According to DFT-HSE06, TiPdPtGa [F-43m] has a formation energy of -0.91 eV per atom.